First-principles data

## mercury(II) metavanadate (HgV2O6) in No. 61
r²SCAN results
elastic constant C11: 199 GPa
elastic constant C12: 96.0 GPa
elastic constant C13: 59.0 GPa
elastic constant C22: 185 GPa
elastic constant C23: 88.3 GPa
elastic constant C33: 110 GPa

## FePt4 in No. 5
r²SCAN results
elastic constant C11: 350 GPa
elastic constant C12: 177 GPa
elastic constant C13: 198 GPa
elastic constant C22: 373 GPa
elastic constant C23: 186 GPa
elastic constant C33: 365 GPa

## TaNb5Pt2 in P-4m2
r²SCAN results
elastic constant C11: 406 GPa
elastic constant C12: 130 GPa
elastic constant C13: 123 GPa
elastic constant C33: 414 GPa
elastic constant C44: 67.8 GPa
elastic constant C66: 70.4 GPa

## CaAg4ZnIn2 in No. 166
r²SCAN results
elastic constant C11: 116 GPa
elastic constant C12: 62.5 GPa
elastic constant C13: 41.3 GPa
elastic constant C33: 49.6 GPa
elastic constant C44: 8.2 GPa
elastic constant C14: -11.3 GPa

## Pd2In in No. 62
r²SCAN results
elastic constant C11: 213 GPa
elastic constant C12: 124 GPa
elastic constant C13: 84.9 GPa
elastic constant C22: 183 GPa
elastic constant C23: 138 GPa
elastic constant C33: 231 GPa

## La4YS5 in No. 87
r²SCAN results
elastic constant C16: 31.3 GPa

## Ca3ScTe4 in No. 65
r2SCAN+rVV10 results
elastic constant C11: 84.3 GPa
elastic constant C12: 13.5 GPa
elastic constant C13: 41.9 GPa
elastic constant C22: 114 GPa
elastic constant C23: 12.5 GPa
elastic constant C33: 82.5 GPa

## Ba3Al3N5 in P-1
r²SCAN results
elastic constant C44: 70.1 GPa
elastic constant C55: 50.2 GPa
elastic constant C66: 30.5 GPa
elastic constant C14: -12.1 GPa
elastic constant C15: 7.9 GPa
elastic constant C16: -3.2 GPa

## NdNiSn in Pnma
r²SCAN results
elastic constant C11: 135 GPa
elastic constant C12: 42.5 GPa
elastic constant C13: 69.1 GPa
elastic constant C22: 140 GPa
elastic constant C23: 82.3 GPa
elastic constant C33: 99.4 GPa

## La2NiAgZn in No. 11
r²SCAN results
elastic constant C11: 59.7 GPa
elastic constant C12: 47.2 GPa
elastic constant C13: 44.2 GPa
elastic constant C22: 80.0 GPa
elastic constant C23: 48.7 GPa
elastic constant C33: 68.5 GPa

## Ca4N2Se in No. 63
r²SCAN results
elastic constant C11: 144 GPa
elastic constant C12: 28.7 GPa
elastic constant C13: 32.9 GPa
elastic constant C22: 119 GPa
elastic constant C23: 53.5 GPa
elastic constant C33: 116 GPa

## Ca8AuBi5 in No. 82
r2SCAN+rVV10 results
elastic constant C11: 77.6 GPa
elastic constant C12: 17.9 GPa
elastic constant C13: 19.0 GPa
elastic constant C33: 75.7 GPa
elastic constant C44: 14.8 GPa
elastic constant C66: 18.8 GPa

## Sc2ZrPtO in No. 123
r²SCAN results
elastic constant C11: 266 GPa
elastic constant C12: 101 GPa
elastic constant C13: 87.3 GPa
elastic constant C33: 302 GPa
elastic constant C44: 64.5 GPa
elastic constant C66: 48.1 GPa

## Ba3MgZn2 in No. 123
r²SCAN results
elastic constant C11: 34.6 GPa
elastic constant C12: 12.0 GPa
elastic constant C13: 14.3 GPa
elastic constant C33: 32.3 GPa
elastic constant C44: 17.7 GPa
elastic constant C66: 17.2 GPa

## NiNbO4 in No. 13
r2SCAN+U results
elastic constant C11: 272 GPa
elastic constant C12: 150 GPa
elastic constant C13: 147 GPa
elastic constant C22: 295 GPa
elastic constant C23: 89.8 GPa
elastic constant C33: 295 GPa

## Mg5AuGa4 in No. 123
r²SCAN results
elastic constant C11: 64.9 GPa
elastic constant C12: 61.6 GPa
elastic constant C13: 53.5 GPa
elastic constant C33: 67.7 GPa
elastic constant C44: 31.3 GPa
elastic constant C66: 30.8 GPa